AuCa2Ga in Fm-3m, no. 225 by vdW-DF3-opt1 → unit cell volume 369.2 Å³, number of atoms in the cell 16
Ag2Zn3 in P-3m1 by r2SCAN meta-GGA → volume of the unit cell 86.22 Å³, number of atoms in the cell 5
MnP-type tungsten phosphide in Pnma, no. 62 by r2SCAN+rVV10 → volume of the unit cell (Z = 4) 115.5 Å³
Ga5Sb3Se3 in Pmm2, no. 25 by r2SCAN meta-GGA → unit cell volume (Z = 1) 309.7 Å³
PbSeTeZn in P3m1, no. 156 by DFT (PBEsol) → volume of the conventional unit cell (Z = 3) 380.6 Å³
Ir4Sb3AsSe4 in R3 by r2SCAN meta-GGA → unit-cell volume (hexagonal axes) 704.8 Å³, number of formula units Z 3
Au4Cd4InSn3 in P-43m, no. 215 by PET-OMat-S (machine-learned potential) → unit cell volume (12 atoms) 290.1 Å³
BiF6LiZn in P3, no. 143 by DFT (PBEsol) → volume of the conventional unit cell 103.6 Å³, number of formula units Z 1
Ca2KO6PdSb in C2/c, no. 15 by r2SCAN+rVV10 → unit cell volume (Z = 4) 618.6 Å³
Ti (titanium) in Fm-3m, no. 225 by DFT (PBE) → unit cell volume 69.54 Å³, number of atoms in the cell 4
Y2Ag2ZrTiS8 in C2/m by MACE-MPA-0 (machine-learned potential) → volume of the unit cell 651.9 Å³, number of atoms in the cell 28
MoNbS2Se2 in P-6m2, no. 187 by PBE+D3(BJ) → cell volume V 114.5 Å³, number of formula units Z 1, volume per atom 19.09 Å³
Al2O9Sc3Ti in P4/mmm, no. 123 by DFT (PBEsol) → unit cell volume 150.9 Å³, number of atoms in the cell 15
Ba4BiO8Y in Cmmm, no. 65 by r2SCAN meta-GGA → volume of the conventional unit cell (Z = 2) 498.4 Å³
C2NiSc in P4/nmm, no. 129 by r2SCAN meta-GGA → volume of the conventional unit cell (Z = 2) 81.20 Å³
Cl8Fe2Na in C2/m, no. 12 by r2SCAN+U+rVV10 → cell volume V 624.8 Å³, number of formula units Z 2, volume per atom 28.40 Å³